Simulation summary

EV93 gives an I3RbZn(001) slab in C2/m, No. 12 (11.7 Å thick film) a surface electron affinity χ of 2.00 eV.
Experimentally, La2W3O12 (C2/c) has a density of 6570 kg/m³, or 6.57 g/cm³. hybrid DFT (HSE06) predicts that lanthanum(III) tungstate (La2W3O12) in C2/c, No. 15 has a theoretical E_g (direct) of 5.47 eV, a density of 6.50 g/cc and an energy relative to competing phases of -19 meV atom⁻¹.